Simulation summary

Task: estimate the r2SCAN result for C2 Ta2 Ti1 (R-3m).
Answer: volume of the conventional unit cell (hexagonal axes, Z = 3) 185.5 Å³

Task: estimate the r2SCAN result for Cu1 La2 O4 (Cmce).
Answer: unit cell volume 381.4 Å³, number of atoms in the cell 28 and volume per atom 13.62 Å³

Task: estimate the r²SCAN+rVV10 result for Ag2ZnI4 (Fd-3m).
Answer: volume of the unit cell 1775 Å³, number of atoms in the cell 56 and volume per atom 31.69 Å³

Task: estimate the r2SCAN result for La6 Ru2 Zn1 (C2/m).
Answer: cell volume 505.6 Å³ and number of formula units Z 2

Q: What does r2SCAN give for Rh1 Si3 Y2 (P63/mmc)?
A: The volume of the unit cell is 457.0 Å³ and the number of atoms in the cell is 24.

Q: What does PBEsol give for Ba3 O6 W1 (R-3)?
A: The volume of the conventional unit cell (hexagonal axes, Z = 6) is 1083 Å³.

Q: What does MACE-MPA-0 (machine-learned potential) give for Au1 Cu1 S1 (Cmcm)?
A: The volume of the conventional unit cell is 230.7 Å³, the number of formula units Z is 4 and the volume per atom is 19.23 Å³.

Task: estimate the r2SCAN result for La1 Mg4 Si3 (P4/mmm).
Answer: unit cell volume (Z = 1) 171.0 Å³

Q: What does r2SCAN give for Fe3CoB2 (Fmm2)?
A: The cell volume (24 atoms) is 216.0 Å³ and the volume per atom is 9.000 Å³.

Q: What does PBE+D3(BJ) give for Mo1 S2 Se6 W3 (P3m1)?
A: The volume of the unit cell is 230.1 Å³, the number of formula units Z is 1 and the volume per atom is 19.17 Å³.

Q: What does PET-MAD-S 1.6 (machine-learned potential) give for S1 Te3 Zn4 (Pmm2)?
A: The cell volume is 208.5 Å³ and the number of formula units Z is 1.

Task: estimate the r2SCAN result for NH4CmP4O12 (C2/c).
Answer: conventional cell volume 988.2 Å³ and number of atoms in the cell 88